At the r²SCAN level, half-Heusler PbPtZr shows a hole effective mass (harmonic mean over directions) of 0.319 m_e. According to r²SCAN, CuIn3P2S2 [P-4m2] (remark: may be too low, without LO-TO splitting) has a phonon cut-off frequency ν$_{max}$ of 351 cm-1. According to HSE, the (110) surface of SnGe$_{5}$ [No. 36] (12.3 Å layer with hydrogen surface passivation) has a computed E$_{g}$ (direct) of 1.504 eV. At the r2SCAN+U+rVV10 level, CsBaMn2I8 [P-3] shows a cell volume per atom of 45.5 Å^3/atom. At the GGA-PBEsol level, the neutral point defect V$_{Ru}$ in RuKO$_{3}$ [No. 148] (70-atom supercell) shows an average DOS within approximately ±0.4 eV of the Fermi level of 0.497 states/eV per atom. At the HSE06+D3 level, AgRb$_{2}$PS$_{4}$ [No. 2] shows a cell volume per atom of 25.7 Å^3/atom. According to r²SCAN, BaAuGa [P213] has an unscreened plasma energy ħω_pl of 1.9 eV, a root mean square electron velocity on the Fermi surface of 0.42 ×10⁶ m/s, a logarithmic average phonon frequency ω$_{log}$ of 8.6 meV, a coupling-weighted RMS phonon energy of 12 meV, an Eliashberg function moment 2∫ω α²F(ω) dω of 25 meV² and a phonon energy at 50% of the integrated e-ph coupling strength λ of 9.2 meV. At the r2SCAN+U level, Cr$_{2}$TeO$_{6}$ [No. 136] shows a largest local spin moment inside an integration sphere of 2.40 Bohr magnetons and an altermagnetic stabilisation energy, min E$_{other}$ − min E$_{AM}$ of -7.8 meV per magnetic atom. In experiments on it, the ordered moment is 2.45 μB (for Cr, 4.2 K). According to r2SCAN+rVV10, PtLa$_{2}$Te [No. 194] has a ΔH$_{f}$ of -1.50 eV/atom. According to r²SCAN, GaScCa$_{2}$S$_{5}$ [No. 36] has a VB1–VB2 splitting of 0.00 eV. According to r²SCAN, Al$_{2}$BiSbO$_{8}$ [No. 65] has a vibrational free energy at 50 K of 78 meV per atom, a vibrational free energy at 100 K of 77 meV per atom, a vibrational free energy at 200 K of 71 meV per atom, a vibrational free energy at 298 K of 59 meV per atom, a vibrational free energy at 600 K of -13 meV per atom and a vibrational free energy at 1000 K of -161 meV per atom. According to r²SCAN, TaSr$_{3}$LiO$_{6}$ [No. 167] has a Ta rms vibrational amplitude per axis at 0 K of 2.8 pm and a Ta rms vibrational amplitude per axis at room temperature of 6.4 pm. At the r2SCAN+rVV10 level, Rb3AgSe2 [R-3c] shows a modulus of rigidity (G) of 6.1 GPa, an E of 16.4 GPa, a Poisson's ratio of 0.35, a ρ of 3.75 g cm⁻³, a bulk modulus of 18.0 GPa and a universal anisotropy index A^U of 0.26. According to r²SCAN, CsCl-type silver fluoride has an optical dielectric constant (real part, 633 nm) of 4.9 and an imaginary part of the dielectric function at 633 nm of 1.3. At the r²SCAN level, Cu$_{2}$Pd$_{3}$La$_{2}$ [No. 63] shows a minimum Pd–Cu interatomic distance of 2.55 Å and a minimum La–Pd interatomic distance of 2.94 Å. At the rev-vdW-DF2 level, Sn$_{2}$S$_{3}$Se [No. 2] shows a ΔH$_{f}$ of -0.46 eV/atom.